Computed values

| compound | space group | system | theory | result |
|---|---|---|---|---|
| CaB2C2 | I4/mcm | La on Ca's site | r²SCAN with HSE06 band edges | trap level Et − Ev (+1/0) 0.97 eV; trap depth Ec − Et (+1/0) 0.03 eV |
| UO2Cl2 (uranyl chloride) | Pnma | point defect S(Cl) | r²SCAN with HSE06 band edges | ZPL position for hole capture by a center of charge -1 2.11 eV; E_rel (h⁺ capture at q = -1) 0.64 eV; mean phonon energy Eph for capture of a hole by the -1 charge state 45 meV; HR factor S, lower limit (h⁺ capture, charge state -1) 14.4; classical hole capture barrier (q = -1) 0.84 eV; vertical emission energy for radiative hole capture by the -1 state 1.47 eV |